Simulation summary

HfTaC2 in R-3m was studied in r2SCAN meta-GGA, where its work of adhesion to sapphire(0001) by r2SCAN equals 0.79 J/m², its energy of the interface with sapphire(0001) by r2SCAN equals 2.85 J/m² and its wetting ratio with sapphire(0001) by r2SCAN equals 0.22.